DFT results

| Compound | Symmetry | Case | Functional | Remark | Result |
|---|---|---|---|---|---|
| monoclinic ZrO$_2$ | - | germanium–germanium complex (Ge$_\text{Zr}$–Ge$_\text{Zr}$) | HSE06 | - | binding energy (positive if they attract) (Ge_Zr(0) + Ge_Zr(+1) → Ge_Zr–Ge_Zr(+1)) 0.56 eV; binding energy (positive if they attract) (Ge_Zr(0) + Ge_Zr(0) → Ge_Zr–Ge_Zr(0)) 0.41 eV; binding energy (positive if they attract) (Ge_Zr(-2) + Ge_Zr(0) → Ge_Zr–Ge_Zr(-2)) 0.42 eV; binding energy (positive if they attract) (Ge_Zr(-2) + Ge_Zr(-2) → Ge_Zr–Ge_Zr(-4)) -0.39 eV |
| melt-quenched amorphous Si$_{0.84}$B$_{0.16}$O$_{0.61}$N$_{0.87}$ | - | - | r²SCAN+rVV10 | a learned potential made the glass | longitudinal speed of sound 8.88 km/s; transverse speed of sound 5.11 km/s |
| Hf$_3$Zr$_9$O$_{23}$ (hafnium zirconium oxide) | P1 | neutral vacancy on the zirconium sublattice, zirconium-rich environment | r2SCAN | - | formation energy 3.1 eV |
| C$_8$H$_7$ClO$_2$ | P2$_1$/c | - | r²SCAN+rVV10 | - | hole mass (along c) 4.3 m_e; hole mass (along b) 27 m_e; hole mass (normal to the bc plane) 31 m_e |
| WIr$_2$ intermetallic | Cmcm | - | r2SCAN | - | states at the Fermi level 0.59 per eV per atom |
| RbY$_7$Te$_{20}$ (rubidium yttrium telluride) | P-1 | - | r²SCAN+rVV10 | - | magnetic moment 0.0 μB/atom |
| CaYAlO$_4$ (calcium yttrium aluminum oxide) | Aem2 | - | G0W0@r²SCAN (with r²SCAN's spin-orbit coupling added) | - | calculated least direct gap by G0W0 with spin-orbit coupling 6.54 eV; calculated excess of the least direct gap over the band gap by G0W0 with spin-orbit coupling 0.00 eV |
| Al3 As1 P2 | P3m1 | at 1 GPa | LDA | - | volume 21 Å³/atom |
| Al4 Ge1 O8 | C2/m | - | r2SCAN | - | electron density of states mass 0.44 m_e; effective density of conduction states at 300 K 7.2e+18 per cm³; distance to the next conduction band 2.48 eV; hole mass 5.3 m_e; hole density of states mass 6.9 m_e; effective density of valence states at 300 K 4.5e+20 per cm³ |
| MgHgS$_2$ (magnesium mercury sulfide) | R-3m | - | r2SCAN | - | electron density of states mass 0.66 m_e; effective density of conduction states at 300 K 1.3e+19 per cm³; distance to the next conduction band 1.60 eV; hole mass 1.2 m_e; hole density of states mass 4.4 m_e; effective density of valence states at 300 K 2.3e+20 per cm³ |
| C$_2$H$_3$ClCuN(001) surface | Pnma | terminated by 2 H over C, from the bulk band edges | r²SCAN+rVV10 | - | surface electron affinity 1.5 eV |
| Al2 As1 O8 P1 | Cmmm | - | PBEsol | - | lowest optical phonon at the zone centre (negative if imaginary) 176.7 cm⁻¹ |
| AlCrO$_3$ (aluminum chromium oxide) | R-3 | - | r²SCAN+U | - | hole mass (in the ab plane) 9.7 m_e; hole mass (along c) 22 m_e |
| MgF$_2$(100)/Cr(110) interface | - | - | r²SCAN+rVV10 with HSE06 band edges | - | electron barrier 2.85 eV |
| SrHAsO$_4$·H$_2$O | Pbca | - | r2SCAN | - | electrons per atom (filled shells, H 1s) 0.4; band centre from the valence band top (filled shells, H 1s) -6.23 eV; electrons per atom (filled shells, As 4s) 0.5; band centre from the valence band top (filled shells, As 4s) -7.89 eV; electrons per atom (filled shells, As 4p) 1.2; band centre from the valence band top (filled shells, As 4p) -3.98 eV |
| CmNbO4 | P2/c | - | r2SCAN | - | nearest neighbours (Nb–O) 1.86 Å; nearest neighbours (Cm–O) 2.38 Å |
| Ti$_8$Si (titanium silicide) | P-3m1 | - | r2SCAN | - | volume 16 Å³/atom |
| C14H18O4 | P21 | - | r²SCAN+rVV10 | - | distance to the next valence band 0.00 eV |
| Zr3Ti3Pd16Al7 | P4/mmm | - | r2SCAN | - | volume 16 Å³/atom |
| YZrRhCu | F-43m | - | r2SCAN | - | unscreened plasma energy of free electrons 4.70 eV; lowest plasmon 12.52 eV; plasmonic quality −ε1/ε2 at 633 nm 0.15; sunlight absorbed by an opaque piece 41 %; daylight through a 10 nm film 39 %; mean interband ε2 from 800 to 2500 nm 39 |
| anti-CdI2-type Ag$_2$F(10-10) surface | - | terminated by a half layer of F over Ag | r2SCAN | - | outer atoms move out from slab middle (F) -0.25 Å |
| ScTaVO6 | P42nm | - | r²SCAN+U | - | effective density of valence states at 300 K 8e+20 per cm³; distance to the next valence band of its spin 0.00 eV; distance to the valence top of the other spin 0.65 eV |
| Cu5 O12 P2 | P2$_1$/c | - | r2SCAN | - | field gradient Vzz (P) -3.73 ×10²¹ V/m²; field gradient's asymmetry (P) 0.88 |
| KO | Cmce | (110) surface, 9.6 Å film | HSE06 | - | surface energy 0.4 J/m2 |